According to r2SCAN, MgZn3O4 in #8 has a volume of the conventional unit cell of 189.0 Å³ and a number of atoms in the cell of 16. According to r2SCAN, ScTiRuRh in P4mm has a volume of the conventional unit cell of 61.92 Å³, a number of formula units Z of 1 and a volume per atom of 15.48 Å³. According to r2SCAN, MgNiSi2 in P21/m has a volume of the conventional unit cell of 117.9 Å³ and a number of formula units Z of 2. At the r2SCAN level, BaSr in #227 shows a volume of the conventional unit cell (16 atoms) of 961.8 Å³.